Calculated properties

formula  system  functional  maximum drift velocity of electrons [10⁷ cm/s]  field at which electrons reach 90% of their maximum velocity [kV/cm]  field at the electrons' peak velocity [kV/cm]  fall of the electrons' velocity between the field of its maximum and twice that field [%]  drift velocity of electrons at 300 kV/cm [10⁷ cm/s]  mean energy of electrons at 300 kV/cm [eV]
argutite (germanium oxide)  bands: hse06, direction: fastest, kelvin: 300, field: 300, length: 50  ensemble Monte Carlo (on r2SCAN's valleys corrected by HSE06)  2.83  350  510  30  2.38  0.145